We ran rev-vdW-DF2 on Ca1 Cu2 Si2 [I4/mmm, No. 139] and found that its DOS near EF (about ±0.2 eV) is 0.305 states/eV per atom. We ran PBE on TlGeN2 [P63/mmc] and found that its DOS near EF (about ±0.2 eV) is 0.350 states/eV per atom. We ran PBEsol on Lu1 Ru2 Si2 [I4/mmm, No. 139] (at the lattice parameters of LaRu₂Si₂) and found that its DOS near EF (about ±0.2 eV) is 0.528 states/eV per atom. We ran r²SCAN+rVV10 on In [I4/mmm, No. 139] (under an applied pressure of 1 GPa) and found that its DOS near EF (about ±0.2 eV) is 0.406 states/eV per atom and its average Fermi velocity is 16.40 10⁵ m/s. We ran PW91 on AuCu3-type YIn₃ [Pm3̄m, No. 221] (under an applied pressure of 2 GPa) and found that its DOS near EF (about ±0.2 eV) is 0.440 states/eV per atom. We ran r2SCAN on antiperovskite La3InN [Pm-3m] and found that its DOS near EF (about ±0.2 eV) is 0.426 states/eV per atom. We ran PBEsol on Cu3Au-type Ag₃Au (at the lattice parameters of Ag₃In) and found that its DOS near EF (about ±0.2 eV) is 0.275 states/eV per atom and its average Fermi velocity is 10.49 10⁵ m/s. When hexagonal close-packed Zr is calculated with r2SCAN, the DOS near EF (about ±0.2 eV) is 0.822 states/eV per atom and the average Fermi velocity is 3.854 10⁵ m/s. We ran PBE on fluorite-type PtAl₂ (biaxially strained by +0.8% in the (110) plane) and found that its DOS near EF (about ±0.2 eV) is 0.400 states/eV per atom, its average Fermi velocity is 9.791 10⁵ m/s, its total energy per atom referenced to zero strain is 1.301 meV per atom and its direction-averaged in-plane stress σip (positive for tension) is 1.396 GPa. When a slab cut parallel to the (110) plane of Al2 Cu1 (thickness ≈ 8 Å) is calculated with PBEsol (remark: doubtful), the DOS near EF (about ±0.2 eV) is 0.536 states/eV per atom. When a 2D slab of B2 C1 Te1 is calculated with rev-vdW-DF2, the DOS near EF (about ±0.2 eV) is 0.398 states/eV per atom. When rutile IrO₂ is calculated with RPBE, the DOS near EF (about ±0.2 eV) is 0.515 states/eV per atom.